DFT results

Ti22N29 in C2/m, (001) surface by RPBE → ΔE_Cl (RPBE) 0.03 eV